Simulation summary

monoclinic SrCuIrO6 (C2, No. 5)
functional: r²SCAN
stiffness matrix element C11: 164 GPa
stiffness matrix element C12: 76.8 GPa
stiffness matrix element C13: 60.9 GPa
stiffness matrix element C22: 177 GPa
stiffness matrix element C23: 54.6 GPa
stiffness matrix element C33: 99.2 GPa

monoclinic NiFeS4 (P2_1/c, No. 14)
functional: r²SCAN
stiffness matrix element C11: 271 GPa
stiffness matrix element C12: 31.0 GPa
stiffness matrix element C13: 33.5 GPa
stiffness matrix element C22: 281 GPa
stiffness matrix element C23: 38.9 GPa
stiffness matrix element C33: 287 GPa

monoclinic Ni8Ir2Zn (C2/m, No. 12)
functional: r²SCAN
stiffness matrix element C46: 2.6 GPa

monoclinic Sr3PdIrO6 (C2/c, No. 15)
functional: r²SCAN
stiffness matrix element C44: 49.2 GPa
stiffness matrix element C55: 61.8 GPa
stiffness matrix element C66: 49.7 GPa
stiffness matrix element C15: -7.9 GPa
stiffness matrix element C25: 0.0 GPa
stiffness matrix element C35: 3.4 GPa

tetragonal TiPd2Al3 (P4/mmm, No. 123)
functional: r²SCAN
stiffness matrix element C11: 206 GPa
stiffness matrix element C12: 116 GPa
stiffness matrix element C13: 130 GPa
stiffness matrix element C33: 179 GPa
stiffness matrix element C44: 105 GPa
stiffness matrix element C66: 88.8 GPa

tetragonal Sc2O2Te (I4/mmm, No. 139)
functional: r²SCAN
stiffness matrix element C11: 230 GPa
stiffness matrix element C12: 58.5 GPa
stiffness matrix element C13: 41.0 GPa
stiffness matrix element C33: 157 GPa
stiffness matrix element C44: 19.4 GPa
stiffness matrix element C66: 78.9 GPa

orthorhombic Ta2NbSb (Ama2, No. 40)
functional: r²SCAN
stiffness matrix element C11: 376 GPa
stiffness matrix element C12: 105 GPa
stiffness matrix element C13: 105 GPa
stiffness matrix element C22: 307 GPa
stiffness matrix element C23: 165 GPa
stiffness matrix element C33: 308 GPa

C11H10Cl2CuIN2S2 (P-1)
functional: r2SCAN+rVV10
stiffness matrix element C44: 4.4 GPa
stiffness matrix element C55: 5.0 GPa
stiffness matrix element C66: 6.8 GPa
stiffness matrix element C14: -0.9 GPa
stiffness matrix element C15: -1.3 GPa
stiffness matrix element C16: 2.3 GPa

hexagonal Sc3IrGa3Si2 (P-62m, No. 189)
functional: r²SCAN
stiffness matrix element C11: 203 GPa
stiffness matrix element C12: 65.0 GPa
stiffness matrix element C13: 79.2 GPa
stiffness matrix element C33: 225 GPa
stiffness matrix element C44: 97.9 GPa

hexagonal potassium calcium carbonate fluoride (KCa(CO3)F) (P-6m2, No. 187)
functional: r²SCAN
stiffness matrix element C11: 110 GPa
stiffness matrix element C12: 37.2 GPa
stiffness matrix element C13: 29.6 GPa
stiffness matrix element C33: 123 GPa
stiffness matrix element C44: 22.1 GPa

tetragonal Ti2Ru3Al (P4/mmm, No. 123)
functional: r²SCAN
stiffness matrix element C11: 428 GPa
stiffness matrix element C12: 124 GPa
stiffness matrix element C13: 130 GPa
stiffness matrix element C33: 424 GPa
stiffness matrix element C44: 86.0 GPa
stiffness matrix element C66: 107 GPa

monoclinic KV5Se8 (Cm, No. 8)
functional: r²SCAN
stiffness matrix element C46: 10.5 GPa